First-principles data

r2SCAN predicts that Ti2RhPtSi2 (titanium rhodium platinum silicide) (space group P-6m2, hexagonal) (in the Ti2RhPtGa2 lattice) has a min. optical phonon freq. at Γ (imag. as negative) of 87.63 cm^-1. r2SCAN with HSE06 band edges gives Hf vacancy in HfSnO4 (space group Cmmm) a number of unpaired electrons in the -3 charge state of 1 and a number of unpaired electrons in the -4 charge state of 0.00. r2SCAN gives the Pr-Ni-In compound PrNiIn4 (space group Cmcm, orthorhombic) a mean Bader effective charge QB of Pr of 1.38 e, a mean Bader effective charge QB of Ni of -0.66 e and a mean Bader effective charge QB of In of -0.18 e. r2SCAN predicts that Hf2InP (hafnium indium phosphide) (space group R-3m, rhombohedral) has a size of the In NMR quadrupolar coupling CQ of 446 MHz, a max. NQR freq. (In) of 74.3 MHz, an electric field gradient Vzz at P of 0.65 ×10²¹ V/m² and a P quadrupolar asymmetry parameter ηQ of 0.00. r2SCAN predicts that Zn2SnGeN4 (space group Pmn2_1, orthorhombic) has an index of refraction for a-polarized light of 2.526, a n (E ∥ b) of 2.464 and a refractive index for light polarized along the c axis of 2.535. r2SCAN+rVV10 gives Sr3Ir2Sb4 (strontium iridium antimonide) (space group C2/m, monoclinic) a lightness (L*) of 74, a CIELAB a* of -1, a CIELAB b* (+ yellow, − blue) of 5 and a C* of 5. r2SCAN gives CdAl4As4S (space group R3m, rhombohedral) (600 K) a median speed of the phonons responsible for heat conduction along the easiest heat-flow direction of 1.9 km/s and a median phonon scattering time for heat-carrying modes in the direction of best heat conduction of 13 ps. PBEsol predicts that zinc-blende AlSb ((001) in-plane biaxial strain of -2.4%) has a total energy per atom referenced to zero strain of 9.002 meV atom⁻¹ and a mean in-plane normal stress in the tension-positive convention of -2.079 GPa. HSE06 gives Cs4Ca4AsPSb2 (space group Ama2, orthorhombic) (remark: doubtful: it includes the strain energy of another functional's geometry) a relative energy E_rel (reference: I4mm ordering) of -7.079 meV atom⁻¹. r2SCAN with spin–orbit coupling gives AgMnTe3 (silver manganese telluride) (space group R-3, rhombohedral) a spin magnetization of 0.24 T. r2SCAN+D3(BJ)-ATM gives a substitutional W impurity at the Zn site (W_Zn) in ZnTe (zinc telluride) (space group P6_422, hexagonal) (1 in every 12 substituted) a substitution energy of 4.07 eV. r2SCAN+rVV10 predicts that AgCuZnGeTe4 (space group I-4, tetragonal) has a K0 of 53 GPa.